Calculated properties

Hg₂SSeTe₂Zn₂ (space group Fmm2, no. 42) by LDA => unit cell volume 852.6 Å³, number of formula units Z 4, volume per atom 26.64 Å³
Pt₃RhSc₃ (space group R3̄, no. 148) by r2SCAN => unit cell volume (hexagonal axes) 719.9 Å³, number of atoms in the cell 42
Bi₈Ca₈GaSe₃₂Y₇ (space group Cm, no. 8) by HSEsol => unit cell volume (Z = 2) 3124 Å³
Al₃Cu₄Ru₃ (space group Pm, no. 6) by PBEsol => unit cell volume (Z = 1) 127.8 Å³
ScTe₂ (space group P3̄m1, no. 164) by r2SCAN+rVV10 => unit cell volume (3 atoms) 90.63 Å³, volume per atom 30.21 Å³
CuMo₃ (space group Pm3̄m, no. 221) by PBEsol => unit cell volume 57.24 Å³, number of formula units Z 1
LiF (lithium fluoride) by MACE-MPA-0 (machine-learned potential) => unit cell volume 68.92 Å³, number of formula units Z 4
Ca₂O₃Zr (space group Pm, no. 6) by r2SCAN => unit cell volume 1105 Å³, number of atoms in the cell 78
Au₃PS₄ (space group P4̄3m, no. 215) by GAM => unit cell volume (Z = 1) 183.0 Å³
L12 Ni3Fe (space group Pm-3m) by BLYP => unit cell volume 46.53 Å³, number of formula units Z 1
In₆Se₇ (space group P2₁/m, no. 11) by r2SCAN+rVV10 => unit cell volume (26 atoms) 671.5 Å³
TaS2 (space group R-3m) by vdW-DF2 => unit cell volume (hexagonal axes, 9 atoms) 198.5 Å³
BiCa₃I₃O₃ (space group P2₁/m, no. 11) by r2SCAN+rVV10 => unit cell volume (Z = 2) 512.8 Å³, volume per atom 25.64 Å³
La₃SiZn₂ (space group P4/mmm, no. 123) by r2SCAN => unit cell volume 157.5 Å³, number of formula units Z 1
Se₃SnTaTe (space group P3m1, no. 156) by rVV10 => unit cell volume (Z = 1) 158.5 Å³
NbO₆Sr₂Zr (space group Fm3̄m, no. 225) by PBEsol => unit cell volume (Z = 4) 539.3 Å³
Ga3AlP3Sb (space group Amm2) by r2SCAN => unit cell volume 358.2 Å³, number of atoms in the cell 16
AlFeH₆Li (space group P312, no. 149) by r2SCAN => unit cell volume 69.12 Å³, number of atoms in the cell 9
PdV₃ (space group Pm3̄m, no. 221) by PBEsol => unit cell volume (4 atoms) 53.93 Å³, volume per atom 13.48 Å³
BaGeMg (space group P4/nmm, no. 129) by SG4 => unit cell volume 166.5 Å³, number of formula units Z 2
ordered Sb₂.₅PAs₂.₅Al (space group R3m, no. 160) by r2SCAN => unit cell volume (hexagonal axes) 1322 Å³, number of atoms in the cell 42
AlAsInP (space group P3m1, no. 156) by GFN1-xTB (tight binding) => unit cell volume 94.99 Å³, number of formula units Z 1, volume per atom 23.75 Å³
rock-salt ZrC (space group Fm-3m) by PET-OMat-S (machine-learned potential) => unit cell volume 104.5 Å³, number of atoms in the cell 8, volume per atom 13.06 Å³
Ca2GaNbO6 (space group I4/m) by MACE-MPA-0 (machine-learned potential) => unit cell volume 241.0 Å³, number of atoms in the cell 20